{"compound": "orthorhombic Nb-Cu compound NbCu", "space_group": "Cmcm", "method": "DFT-PBEsol", "cell volume V [Å³]": 116.1, "number of atoms in the cell": 8, "volume per atom [Å³]": 14.51}
{"compound": "alpha-NiS", "space_group": "P6₃/mmc", "method": "MS2", "cell volume V [Å³]": 56.08, "number of formula units Z": 2}
{"compound": "cubic Mo₃Sb (molybdenum antimonide)", "space_group": "Pm-3n", "method": "DFT (r2SCAN)", "cell volume V (8 atoms) [Å³]": 131.8, "volume per atom [Å³]": 16.48}
{"compound": "AgAu3O2", "space_group": "R-3m", "method": "PBE+U+D3(BJ)", "cell volume V (hexagonal axes, 18 atoms) [Å³]": 319.0}